Simulation summary

Formula	Symmetry	Case	Functional	Result
hexagonal Y6TiBi2	P-62m	-	r2SCAN+rVV10	Ti-projected spin moment magnitude from a calculation with spin-orbit coupling 1.43 Bohr magnetons; net spin moment with SOC 0.37 μB per formula unit
tetragonal Li2CaGeO4 (lithium calcium germanate)	I-42m	300 K	r2SCAN meta-GGA	phonon thermal conductivity (κ_ph) 7.5 W/(m·K); κ_L (isotopically pure) 7.7 W/(m·K); lattice thermal conductivity κ_L for 100 nm grains 5.8 W/(m·K); lattice thermal diffusivity α_L 2.7 mm²/s; isochoric heat capacity per unit volume 2.81 MJ/(m³ K); heat-capacity-weighted anharmonic linewidth (% of frequency) 1.9
trigonal Rh3CuGa2	P-3m1	-	r2SCAN meta-GGA	heat of formation -0.56 eV atom⁻¹
tetragonal Sr2SnO4 (distrontium stannate)	P4_2/ncm	electrons as charge carriers	HSE06 + SOC	thermoelectric power at 600 K and a carrier density of 1e+18 cm⁻³ -462 μV/K; thermoelectric power at 600 K and a carrier density of 1e+19 cm⁻³ -268 μV/K; thermoelectric power at 600 K and a carrier density of 1e+20 cm⁻³ -103 μV/K